DFT results

With r²SCAN+U, we obtain for CaGeVO5 in C2/c an energy above the convex hull of 13 meV/atom and a density of 4.28 g/cm³. With r²SCAN+rVV10, we obtain for Cs2LaInCl6 in P21/c an energy above the convex hull of 64 meV/atom, an E_coh of 3.89 eV atom⁻¹ and a density of 3.37 g/cm³. Calculations on FrCuO in Cmcm with r²SCAN+rVV10 yield an energy above the convex hull of 0.0 meV/atom, a density of 6.41 g/cm³ and a ΔE_f with SOC of -1.049 eV atom⁻¹. Calculations on Tl6TeO6 in R-3 with r²SCAN yield an energy above the convex hull of 0.0 meV/atom, an E_coh of 3.37 eV atom⁻¹, a density of 9.51 g/cm³ and a ΔE_f with SOC of -0.850 eV atom⁻¹. Calculations on Ba3Rh2WO9 in P63/mmc with r²SCAN yield an energy above the convex hull of 0.0 meV/atom, an E_coh of 5.72 eV atom⁻¹, a density of 7.70 g/cm³ and a ΔE_f with SOC of -2.346 eV atom⁻¹. Calculations on h-BN-type zinc(II) oxide with r²SCAN yield an energy above the convex hull of 59 meV/atom, an E_coh of 3.73 eV atom⁻¹ and a density of 5.97 g/cm³. In experiments on ZnO (hexagonal, P63mc), the cohesive energy is 3.7563 eV per atom (0 K) and the density is 5606 kg/m³ (293 K). With r²SCAN+rVV10, we obtain for Hg2SIBr in C2/m an energy above the convex hull of 55 meV/atom, an E_coh of 1.83 eV atom⁻¹, a density of 6.84 g/cm³ and a ΔE_f with SOC of -0.336 eV atom⁻¹. With r²SCAN+rVV10, we obtain for RbHgI3·H2O in Cc an energy above the convex hull of 0.0 meV/atom, an E_coh of 2.65 eV atom⁻¹, a density of 4.87 g/cm³ and a ΔE_f with SOC of -0.961 eV atom⁻¹. With r²SCAN+rVV10, we obtain for Rb2CdUSe4 in P2/m an energy above the convex hull of 22 meV/atom, an E_coh of 3.82 eV atom⁻¹ and a density of 5.80 g/cm³. With r²SCAN+rVV10, we obtain for RbAgZn2Cl6 in C2/c an energy above the convex hull of 42 meV/atom, an E_coh of 2.95 eV atom⁻¹ and a density of 3.19 g/cm³. With r²SCAN, we obtain for Cs2KGaH6 in Fm-3m an energy above the convex hull of 47 meV/atom, an E_coh of 2.14 eV atom⁻¹ and a density of 3.65 g/cm³. Calculations on GdBi3O4Cl4 in Pmm2 with r²SCAN+rVV10 yield an energy above the convex hull of 0.0 meV/atom, an E_coh of 4.38 eV atom⁻¹, a density of 7.48 g/cm³ and a ΔE_f with SOC of -1.885 eV atom⁻¹. Calculations on TlPb5Cl11 in C2/m with r²SCAN+rVV10 yield an energy above the convex hull of 97 meV/atom, an E_coh of 3.24 eV atom⁻¹, a density of 5.47 g/cm³ and a ΔE_f with SOC of -1.241 eV atom⁻¹. With r²SCAN, we obtain for Mg4P6N12Te in I-43m an energy above the convex hull of 0.0 meV/atom, an E_coh of 4.74 eV atom⁻¹, a density of 3.23 g/cm³ and a ΔE_f with SOC of -0.960 eV atom⁻¹. With r²SCAN+U, we obtain for vanadium(III) oxyfluoride (VOF) in Ama2 an energy above the convex hull of 8 meV/atom and a density of 4.33 g/cm³. When VOF (rutile, P42/mnm) is measured, the density is 4.41 g/cm³ (X-ray density, X-ray cell). With r²SCAN+rVV10, we obtain for Cs2AuNbS4 in Fddd an energy above the convex hull of 14 meV/atom, an E_coh of 4.23 eV atom⁻¹, a density of 4.62 g/cm³ and a ΔE_f with SOC of -1.179 eV atom⁻¹. Calculations on K2AcUS4 in P2/m with r²SCAN+rVV10 yield an energy above the convex hull of 16 meV/atom, an E_coh of 4.97 eV atom⁻¹, a density of 4.82 g/cm³ and a ΔE_f with SOC of -1.952 eV atom⁻¹. With r²SCAN+U+rVV10, we obtain for Li4VBr6F in Cm an energy above the convex hull of 61 meV/atom and a density of 3.43 g/cm³. With r²SCAN+U, we obtain for Li2Mn3Cl8 in Cmce an energy above the convex hull of 14 meV/atom and a density of 2.64 g/cm³. With r²SCAN, we obtain for calcium molybdate (CaMoO4) in C2/m an energy above the convex hull of 70 meV/atom, an E_coh of 5.86 eV atom⁻¹ and a density of 3.31 g/cm³. Experimentally, CaMoO4 (powellite, I41/a) has a density of 4.34 g/cm³. Calculations on Mn(PO4)(OH) in P-1 with r²SCAN+U yield an energy above the convex hull of 9 meV/atom and a density of 3.47 g/cm³. With r²SCAN+rVV10, we obtain for BaMgMnTe3 in Cmcm an energy above the convex hull of 23 meV/atom, an E_coh of 3.73 eV atom⁻¹, a density of 5.37 g/cm³ and a ΔE_f with SOC of -1.215 eV atom⁻¹. Calculations on La6Pd2PtN in P21/c with r²SCAN yield an energy above the convex hull of 59 meV/atom, an E_coh of 5.10 eV atom⁻¹, a density of 7.55 g/cm³ and a ΔE_f with SOC of -0.865 eV atom⁻¹. Calculations on Eu2(C4O4)2(C2O4)·4H2O in P21/c with r²SCAN+rVV10 yield an energy above the convex hull of 170 meV/atom, an E_coh of 5.28 eV atom⁻¹ and a density of 2.85 g/cm³.